DFT results

formula & symmetry & functional & result \\
\hline
InZn$_{2}$Y$_{6}$ & Immm & r2SCAN meta-GGA & 4d-projected local density of states at the Fermi level per eV per yttrium atom 0.89; 3d-projected local density of states at the Fermi level per eV per zinc atom 0.015; 5s-projected local density of states at the Fermi level per eV per indium atom 0.024; 5p-projected local density of states at the Fermi level per eV per indium atom 0.27 \\
Ti2Ni4GaAl & P-3m1 & r2SCAN meta-GGA & 3d-projected electron count per Ti site in the occupied bands 2.8; occupied Ti 3d band center relative to the Fermi level -1.98 eV; 3d-projected electron count per Ni site in the occupied bands 8.8; occupied Ni 3d band center relative to the Fermi level -2.19 eV; 4s-projected electron count per Ga site in the occupied bands 1.3; occupied Ga 4s band center relative to the Fermi level -7.24 eV \\
LaMg11Zn & C2/m & r2SCAN meta-GGA & bulk modulus B 42 GPa \\
Ag$_{2}$FeMg & I4/mmm & r2SCAN meta-GGA & largest atomic magnetic moment 3.08 Bohr magnetons; spontaneous magnetization 0.51 T; magnitude of the spin polarisation of the Fermi-level density of states 42 %; energy gain of the FM state over the most stable alternative spin configuration 5 meV per magnetic atom \\
SnRuLa$_{4}$ & C2/c & r2SCAN meta-GGA & atomic volume 32 Å³ per atom \\
SbI$_{3}$Cl$_{8}$ & P$\bar{1}$ & r2SCAN+rVV10 shifted to the HSE06 gap & theoretical optical absorption onset relative to E$_{g}$ 0.07 eV; linear absorption coefficient (direct transitions, 589 nm) 0.00 per μm; theoretical maximum power conversion efficiency of a 0.5 μm thick solar cell from direct absorption 15.9 % \\
GdLi$_{2}$SiN$_{3}$ & C2/m & r2SCAN meta-GGA & atomic volume 13 Å³ per atom \\
strontium hydroxychloride & P6$_{3}$mc & r2SCAN meta-GGA & powder SHG coefficient 0.61 pm/V; maximum second-order NLO coefficient d for co-polarized fundamental and SH waves 1.22 pm/V; Miller δ 0.140 pm/V \\